r²SCAN+SOC predicts that conduction-band electrons in CdC2O2N2H6I2 (P-1) has a highest power factor over relaxation time (300 K) of 10 ×10¹⁰ W/(m K² s), a highest power factor over relaxation time (600 K) of 23 ×10¹⁰ W/(m K² s) and a highest power factor over relaxation time (900 K) of 32 ×10¹⁰ W/(m K² s).
r²SCAN+SOC gives holes in the valence band of AlMg2SbO6 (R3) a highest power factor over relaxation time (300 K) of 20 ×10¹⁰ W/(m K² s), a highest power factor over relaxation time (600 K) of 37 ×10¹⁰ W/(m K² s) and a highest power factor over relaxation time (900 K) of 42 ×10¹⁰ W/(m K² s).
HSE06+SOC predicts that holes in the valence band of KP (P212121) has a highest power factor over relaxation time (300 K) of 8.0 ×10¹⁰ W/(m K² s), a highest power factor over relaxation time (600 K) of 24 ×10¹⁰ W/(m K² s) and a highest power factor over relaxation time (900 K) of 44 ×10¹⁰ W/(m K² s).
HSE06+SOC gives conduction-band electrons in ordered Mg0.5Zn0.5Se (P-4m2) a highest power factor over relaxation time (300 K) of 1.7 ×10¹⁰ W/(m K² s), a highest power factor over relaxation time (600 K) of 4.6 ×10¹⁰ W/(m K² s) and a highest power factor over relaxation time (900 K) of 8.2 ×10¹⁰ W/(m K² s).
r²SCAN+SOC predicts that conduction-band electrons in orthorhombic TaNaO3 (Pnma) has a highest power factor over relaxation time (with a coefficient of at least 100 microvolt per K, 300 K) of 22 ×10¹⁰ W/(m K² s).
r²SCAN+SOC gives conduction-band electrons in BiAuNa2 (Cmcm) (remark: The undoped crystal's own electrons and holes change the coefficient by 10 μV/K or more up to 10¹⁸ per cm³ at 300 K, up to 10¹⁹ at 600 K and up to 10²⁰ at 900 K, and the second set's often at heavier doping and lower temperature too. Those values hang on the gap, and on giving electrons and holes the same relaxation time. r2SCAN usually makes a gap too narrow. HSE06 gives these bands a gap of 0.39 eV) a highest power factor over relaxation time (300 K) of 8.5 ×10¹⁰ W/(m K² s), a highest power factor over relaxation time (600 K) of 29 ×10¹⁰ W/(m K² s) and a highest power factor over relaxation time (900 K) of 56 ×10¹⁰ W/(m K² s).
HSE06+SOC gives holes in the valence band of alpha-Sb2Te3 a highest power factor over relaxation time (600 K) of 40 ×10¹⁰ W/(m K² s) and a highest power factor over relaxation time (900 K) of 61 ×10¹⁰ W/(m K² s).
r²SCAN+SOC predicts that holes in the valence band of HgCu2GeSe2S2 (C2) (remark: The undoped crystal's own electrons and holes change the coefficient by 10 μV/K or more up to 10¹⁹ per cm³ at 300 K, up to 10²⁰ at 600 K and up to 10²⁰ at 900 K, and the second set's often at heavier doping and lower temperature too. Those values, of which some even have their sign reversed, hang on the gap, and on giving electrons and holes the same relaxation time. r2SCAN usually makes a gap too narrow. HSE06 gives these bands a gap of 0.74 eV) has a highest power factor over relaxation time (300 K) of 14 ×10¹⁰ W/(m K² s), a highest power factor over relaxation time (600 K) of 42 ×10¹⁰ W/(m K² s) and a highest power factor over relaxation time (900 K) of 67 ×10¹⁰ W/(m K² s).